DFT results

According to r2SCAN+U, Al₃CrO₆ in R3, rhombohedral has a volume of 8.8 Å3/atom.